DFT results

Yb$_4$P$_2$O in I4/mmm, tetragonal
functional: DFT-PBEsol
transverse wave speed c$_T$ in a polycrystalline solid: 2.434 km/s
Debye temperature Θ$_D$ from the average sound velocity: 295.2 K

Tl$_3$VSe$_2$S$_2$ in Fmm2, orthorhombic
functional: DFT-HSE06
computed direct gap E$_g$^dir: 2.05 eV
computed energy gap including spin-orbit interaction: 2.00 eV
computed E$_g$^dir (with SOC): 2.00 eV

Sr$_2$Sn(Se$_4$)(OH)$_6$·6H$_2$O in P-1, triclinic
functional: r2SCAN+rVV10
energy above the convex hull: 0.0 meV/atom
crystal binding energy relative to isolated atoms: 3.83 eV atom⁻¹
mass density: 3.33 g/cm^3
formation energy with SOC: -1.281 eV atom⁻¹

Hf$_3$Cu$_4$ in I4/mmm, tetragonal
functional: DFT-r2SCAN
interband imaginary permittivity ε″ at 3 eV: 18
interband imaginary permittivity ε″ at 5 eV: 9.8

Rb$_2$AuNbS$_4$ in Fddd, orthorhombic
functional: r2SCAN+rVV10
energy above the convex hull: 33 meV/atom
crystal binding energy relative to isolated atoms: 4.19 eV atom⁻¹
mass density: 4.30 g/cm^3
formation energy with SOC: -1.124 eV atom⁻¹

AgInSeS in I2$_1$2$_1$2$_1$, orthorhombic
functional: r2SCAN+rVV10
energy above the convex hull: 5 meV/atom
crystal binding energy relative to isolated atoms: 3.42 eV atom⁻¹
mass density: 5.37 g/cm^3

AgInTe$_2$(001) with a HfN(100) overlayer
functional: r2SCAN+rVV10
shortest film–substrate distance: 2.92 Å
interfacial dipole energy: -3.53 eV

SrZnMnF$_6$ in P312, trigonal
functional: r2SCAN+U
net magnetic moment μ: 0.56 Bohr magnetons per atom

CsCl-type MnPd, [110], [001] shear strain component = +5.4%
functional: PBEsol+SOC
remark: not the ground state
net magnetic moment μ: 2.20 Bohr magnetons per atom

AgGaTeSe in Cc, monoclinic, Te vacancy
functional: r2SCAN+rVV10 with HSE06 band edges
spectral width of the emission at T = 300 K (h⁺ capture, initial q = -1): 0.24 eV

RuIrNiAl$_3$ in P3m1, trigonal
functional: optPBE-vdW
computed band-gap energy: 0.00 eV

Pb$_5$Mg$_2$S$_5$Se$_2$ in R3m, rhombohedral
functional: LAK
remark: doubtful: it includes the strain energy of another functional's geometry
enthalpy of formation: -0.91 eV atom⁻¹

FeSn$_2$ in I4/mcm, tetragonal, 119Sn Mössbauer effect
functional: DFT-r2SCAN
isomer shift (IS) at the Sn site relative to CaSnO$_3$ or SnO$_2$: 2.14 mm/s
Sn quadrupole splitting: 0.92 mm/s
zz component of the Sn electric-field-gradient tensor in its principal axis system: -10.8 ×10²¹ V/m²
η$_Q$(Sn): 0.37

Ba$_3$SrIr$_2$O$_9$ in P-3m1, trigonal
functional: DFT-HSE06
computed energy gap for one spin direction: 3.67 eV

Mo2C on BeTe(001)
functional: r2SCAN with HSE06 band edges
remark: this method failed a lab check: a barrier's change between two contacts on one III–V crystal; this method failed a lab check: a barrier's change between two nitrides or other such compounds on Si or Ge
electron barrier height: 1.89 eV
hole barrier height: 0.518 eV

amorphous Al$_{35}$C$_{25}$Ti$_{40}$ alloy
functional: DFT-r2SCAN
remark: a learned potential made the glass
ρ: 3.78 g/cm^3

Cd$_2$ZnSe$_3$ in Imm2, orthorhombic, H at an interstitial site, Δμ at the growth limit of lowest defect ΔH$_f$
functional: r2SCAN+rVV10 with HSE06 band edges
defect formation energy at mid-gap: 1.53 eV

Zn2Cd3SSe4 in Imm2, +0.75% biaxial strain in the (001) plane
functional: M06
remark: doubtful: the k-mesh, or the interpolation on it, may be too coarse
computed E$_g$^dir: 2.197 eV

Ni$_4$AuCuSn$_2$ in Amm2, orthorhombic
functional: WC
computed band-gap energy: 0.00 eV

Cd2MgO3 in Cmc21
functional: DFT-PBEsol
V/N: 14.6 A^3/atom

Cs$_2$NaYbCl$_6$ in Fm-3m, cubic
functional: rSCAN
average electron effective mass: 1.28 m0

SrMoAsO$_6$ in P312, trigonal
functional: r2SCAN+U
enthalpy of formation: -2.18 eV atom⁻¹

Cu3Ag6Pd3Sn4 in Cm
functional: SevenNet-0 (machine-learned potential)
V/N: 17.3 A^3/atom

V$_2$PtGe in P4/mmm, tetragonal
functional: DFT-r2SCAN
remark: The state that began with all its spins parallel has lost its moments, and lies 148 meV per spin above this order in r2SCAN, which is far less than parallel spins do in the model. So its spins don't follow the model, and none of these values can be relied on
T$_{ord}$ (mean field): 1410 K
Curie–Weiss θ: -1370 K
magnon bandwidth: 605 meV
maximum magnon velocity: 150 km/s